Computed values

RhCu (#123) by r2SCAN+rVV10 => cell volume (Z = 1) 25.56 Å³
Ti4Re4H (#123) by DFT-r2SCAN => volume of the conventional unit cell 122.5 Å³, number of formula units Z 1
O3-LiVO2 by r2SCAN+U => unit cell volume (hexagonal axes, Z = 3) 107.3 Å³, volume per atom 8.940 Å³
KAcSiS4 (#11) by HSEsol => volume of the conventional unit cell (14 atoms) 370.3 Å³, volume per atom 26.45 Å³
CaLa2Co2 (#15) by DFT-PBE => volume of the unit cell (20 atoms) 533.0 Å³, volume per atom 26.65 Å³
Hf3SSeTe4 (P3m1) by rev-vdW-DF2 => unit cell volume 254.3 Å³, number of formula units Z 1
Ag2HfP2 (#164) by DFT-HSE06 => unit cell volume 92.11 Å³, number of formula units Z 1
BeWN2 (#160) by DFT-PBE => unit cell volume (hexagonal axes) 107.9 Å³, number of formula units Z 3, volume per atom 8.990 Å³
HgPd2Cu3 (#164) by DFT-HSE06 => unit-cell volume 85.96 Å³, number of atoms in the cell 6, volume per atom 14.33 Å³
Ag2PbO2 (C2/c) by MACE-MPA-0 (machine-learned potential) => cell volume 375.4 Å³, number of atoms in the cell 20, volume per atom 18.77 Å³
ZrVSi4 (#3) by MACE-MPA-0 (machine-learned potential) => conventional cell volume 261.5 Å³, number of atoms in the cell 18
CsSrP (#129) by mBEEF => unit-cell volume 238.3 Å³, number of formula units Z 2
V2Ni5Ir2 (#2) by DFT-r2SCAN => conventional cell volume 107.0 Å³, number of formula units Z 1, volume per atom 11.89 Å³
Nb3SBr7 (P3m1) by r2SCAN+rVV10 => unit cell volume 277.0 Å³, number of formula units Z 1, volume per atom 25.18 Å³
ScGa2 (#191) by DFT-r2SCAN => conventional cell volume (3 atoms) 52.47 Å³
Sr3CaO4 (#221) by rigid-ion Morse (force field) => unit cell volume 129.6 Å³, number of formula units Z 1